- MgCrF5 (space group P21/c): r2SCAN+U Curie temperature 4.7 K, T_ord (mean field) 13 K, Curie–Weiss temperature 13 K, magnon band width 4.4 meV, quadratic spin-wave dispersion coefficient 2.5 meV Å², micromagnetic exchange constant 0.04 pJ/m
- ClO3RbRe (space group No. 11): GGA-PBEsol (remark: doubtful: it relaxed to a cell whose proportions differ from the given one's by over 8%) magnetic moment per atom 0.02 μB/atom
- Ba2P7I (space group P21/m), at 600 K: r2SCAN+rVV10 κL along a in a single 100 nm grain 0.65 W/(m K), single-grain lattice thermal conductivity κl (b axis, 100 nm grain) 0.64 W/(m K), lattice thermal conductivity κL of an individual 100 nm crystallite along the c axis 0.63 W/(m K)
- Al2GeSe (space group No. 122), Ho incorporated on the Al sublattice (Ho_{Al}): HSE06 hybrid DFT (remark: further charges may be stable; 4f levels left out) transition level (+2/0) above Ev 0.40 eV, transition level (+2/0) below Ec 1.42 eV